Computed values

When pseudobrookite CoO5Ti2 is calculated with harmonic phonons (r2SCAN+U, with PBEsol+U's Born charges), the S_vib (298 K, r2SCAN+U) is 140.0 J/(mol K), the phonon heat capacity at 298 K in the harmonic approximation (r2SCAN+U) is 149.6 J/(mol K), the minimum phonon frequency over cell-doubling q-points calculated with r2SCAN+U (negative values indicate imaginary modes) is 64 1/cm, the ratio of upper to lower edge of the lowest phonon band gap (r2SCAN+U, 1 if no gap) is 1, the highest Γ-point phonon frequency without LO-TO splitting (r2SCAN+U) is 776 1/cm and the largest imaginary phonon frequency (r2SCAN+U, reported as negative, 0 if none) is 0 1/cm.
When Mn5O8 (C2/m, #12) is calculated with harmonic phonons (r2SCAN+U, with PBEsol+U's Born charges), the S_vib (298 K, r2SCAN+U) is 204 J/(mol K), the phonon heat capacity at 298 K in the harmonic approximation (r2SCAN+U) is 235 J/(mol K), the minimum phonon frequency over cell-doubling q-points calculated with r2SCAN+U (negative values indicate imaginary modes) is 61 1/cm, the ratio of upper to lower edge of the lowest phonon band gap (r2SCAN+U, 1 if no gap) is 1, the highest Γ-point phonon frequency without LO-TO splitting (r2SCAN+U) is 694 1/cm and the largest imaginary phonon frequency (r2SCAN+U, reported as negative, 0 if none) is 0 1/cm.
When CuLiO2 (P2_1/c, #14) is calculated with r2SCAN+U+rVV10, harmonic, the S_vib (298 K, r2SCAN+U) is 66.4 J/(mol K), the minimum phonon frequency over cell-doubling q-points calculated with r2SCAN+U (negative values indicate imaginary modes) is 90 1/cm, the ratio of upper to lower edge of the lowest phonon band gap (r2SCAN+U, 1 if no gap) is 1.09, the highest Γ-point phonon frequency without LO-TO splitting (r2SCAN+U) is 643 1/cm, the largest imaginary phonon frequency (r2SCAN+U, reported as negative, 0 if none) is 0 1/cm and the r2SCAN+U frequency of the lowest zone-center optical mode (imaginary reported as negative) is 142 1/cm.